{"compound": "triclinic C15H9Cl2NO3", "space_group": "P-1", "method": "r2SCAN+rVV10 shifted to the HSE06 gap", "principal refractive index at 589 nm (19° from a)": 1.58, "refractive index (589 nm, 37° from c)": 2.07, "real part of the refractive index at 589 nm with the electric field 37° off the b axis": 2.55}